Calculated properties

hybrid DFT (HSE06) run on MgLi2SnS4 (magnesium lithium tin sulfide) (space group P-42m, No. 111) finished: theoretical lowest direct bandgap = 2.987 eV, hole effective mass (harmonic mean over directions) = 0.766 m₀